Computed values

Crystal; Symmetry; Method; Remark; Result
SrAuP; No. 194; HSE; -; theoretical E_gap with SO coupling 0.00 eV
Im-3m Mo (110) deposited on P-3m1 MgCl2 (0001); -; r2SCAN+rVV10 with HSE06 band edges; this method failed a lab check: a barrier's change between two metals on one substrate; "electron barrier height 1.75 eV; hole barrier height 5.26 eV"